## Ga3Co3Ge (R-3m, no. 166)
r2SCAN results
unit cell volume (hexagonal axes): 271.9 Å³
number of atoms in the cell: 21

## Ni2Ga2Sb (P3m1)
r2SCAN results
unit cell volume (5 atoms): 76.85 Å³
volume per atom: 15.37 Å³

## Cr2Ca6N6H (R-3, no. 148)
r2SCAN results
unit cell volume (hexagonal axes, 45 atoms): 639.0 Å³

## NiCu3 (P-6m2)
PBEsol results
unit cell volume (4 atoms): 44.14 Å³

## Be4CdZn3S8 (P3m1)
PBEsol results
unit cell volume: 275.6 Å³
number of atoms in the cell: 16
volume per atom: 17.23 Å³

## Ni2CoSc4 (I4/mmm, no. 139)
r2SCAN results
unit cell volume (14 atoms): 238.6 Å³

## Pt8Ru3Fe (C2/m, no. 12)
PBEsol results
remark: not the ground state
unit cell volume (24 atoms): 344.5 Å³

## Hf2MnPt (P4/mmm)
r2SCAN results
unit cell volume (4 atoms): 67.28 Å³

## MgCaBr4 (P2/m, no. 10)
r2SCAN+rVV10 results
unit cell volume: 176.8 Å³
number of formula units Z: 1

## Pt2BC2 (I4/mmm, no. 139)
r2SCAN results
unit cell volume: 105.8 Å³
number of formula units Z: 2

## RbBiGeS4 (P21/c)
rVV10 results
unit cell volume (28 atoms): 773.9 Å³
volume per atom: 27.64 Å³

## Sr2In2Sn3 (C2/m)
SevenNet-l3i5 (machine-learned potential) results
unit cell volume: 433.4 Å³
number of atoms in the cell: 14
volume per atom: 30.96 Å³

## In4NaGeSb3 (P-43m, no. 215)
r2SCAN+rVV10 results
unit cell volume: 277.6 Å³
number of atoms in the cell: 9

## Nb7O11 (P-4m2, no. 115)
r2SCAN results
unit cell volume: 217.4 Å³
number of atoms in the cell: 18

## ZnPd5As (P4/mmm, no. 123)
r2SCAN results
unit cell volume: 107.6 Å³
number of atoms in the cell: 7

## orthorhombic Ca2Si
vdW-DF-cx results
unit cell volume (Z = 4): 319.2 Å³

## Zn10AuPd3Mg2 (Cm, no. 8)
r2SCAN results
unit cell volume (Z = 2): 486.2 Å³

## ZnLi2O2 (Pbcn, no. 60)
r2SCAN results
unit cell volume (20 atoms): 189.2 Å³
volume per atom: 9.460 Å³

## Gd2Co7-type Ni7Pr2
r2SCAN results
unit cell volume (hexagonal axes, 54 atoms): 787.9 Å³

## ZnBa2 (Amm2, no. 38)
MS-B86bl results
unit cell volume (6 atoms): 288.7 Å³

## V2LuYO8 (I-4m2, no. 119)
PET-MAD-S 1.6+D3(BJ) (machine-learned potential) results
unit cell volume (24 atoms): 310.3 Å³

## Ga3Zr4Ge (Pmma, no. 51)
r2SCAN results
unit cell volume: 305.6 Å³
number of formula units Z: 2

## WCdBa2O6 (I4/m, no. 87)
HSE06 results
unit cell volume (20 atoms): 291.0 Å³

## WHfO5 (Pmma, no. 51)
PET-OMat-S (machine-learned potential) results
unit cell volume: 182.4 Å³
number of atoms in the cell: 14